Computed values

We ran r2SCAN+rVV10 on orthorhombic Y2(CN2)NBr (space group Cmmm) and found that its total magnetic moment per formula unit is 0.00 μB.

We ran r2SCAN on A15 Mo3Ir and found that its total magnetic moment per formula unit is 0.00 μB.

We ran HSE06 on hexagonal RbZnP (space group P63/mmc) and found that its total magnetic moment per formula unit is 0.00 μB.

When rhombohedral ScAlB2 (space group R3m) is calculated with r2SCAN, the total magnetic moment per formula unit is 0.00 μB.

We ran r2SCAN on rhombohedral Na4CrSe2Br3 (space group R-3m) (remark: the magnetic order is undecided) and found that its total magnetic moment per formula unit is 0.00 μB.

We ran r2SCAN+U+rVV10 on triclinic MnRuO3(SO4) (space group P-1) (remark: the magnetic order is undecided) and found that its total magnetic moment per formula unit is 3.25 μB.

We ran HSE06+D3 on CuInTe2 (space group I-42d) and found that its total magnetic moment per formula unit is 0.00 μB.

We ran r2SCAN+rVV10 on Ca2SnS4 (space group I-42d) and found that its total magnetic moment per formula unit is 0.00 μB.

When hexagonal ScAlN2 (space group P63mc) is calculated with r2SCAN+rVV10, the total magnetic moment per formula unit is 0.00 μB.

When Mn4Pd3Ni (space group I4/mmm) is calculated with HSE12s (remark: another spin order may be lower), the total magnetic moment per formula unit is 18.97 μB.

We ran r2SCAN on tetragonal Rb7Al3O8 (space group I-4m2) and found that its total magnetic moment per formula unit is 0.00 μB.

We ran vdW-DF on hexagonal YMnPb (space group P63/mmc) (remark: another spin order may be lower) and found that its total magnetic moment per formula unit is 3.37 μB.

When monoclinic Ni2IrO5 (space group P21/c) is calculated with r2SCAN+U (remark: the magnetic order is undecided), the total magnetic moment per formula unit is 0.00 μB.

We ran r2SCAN on Th3P4-type La3S4 and found that its total magnetic moment per formula unit is 0.00 μB.

When tetragonal WFe2Ni5 (space group I4/mmm) is calculated with r2SCAN (remark: another spin order may be lower), the total magnetic moment per formula unit is 5.86 μB.

When trigonal VReS3Se (space group P3m1) is calculated with LDA, the total magnetic moment per formula unit is 0.00 μB.